Simulation summary

Calculations on Al<sub>3</sub>Pb (Pm-3m) with r²SCAN+rVV10 yield a cell volume of 81.69 Å³ and a number of formula units Z of 1.

Calculations on K<sub>5</sub>Ca<sub>2</sub>Bi<sub>3</sub> (I4/mmm) with PBE yield a cell volume (20 atoms) of 844.0 Å³.

With r2SCAN, we obtain for BiInS<sub>2</sub> (P2<sub>1</sub>/m) a volume of the conventional unit cell (8 atoms) of 215.7 Å³.

Calculations on ilmenite-type ZnGeO3 (R-3) with r2SCAN yield a volume of the conventional unit cell (hexagonal axes, Z = 6) of 296.3 Å³ and a volume per atom of 9.878 Å³.

Calculations on Ho3Co4Ga4 (Immm) with revTPSS yield a unit cell volume of 356.8 Å³ and a number of formula units Z of 2.

With PBE+D4, we obtain for Rb<sub>2</sub>S<sub>3</sub> (Cmc2<sub>1</sub>) a unit-cell volume of 604.8 Å³, a number of formula units Z of 4 and a volume per atom of 30.24 Å³.

With r2SCAN, we obtain for ZrPdGe<sub>2</sub> (P4/nmm) a volume of the unit cell (Z = 2) of 138.8 Å³.

Calculations on CuPd<sub>5</sub> (R32) with EAM (force field) yield a unit cell volume (hexagonal axes, Z = 3) of 259.6 Å³.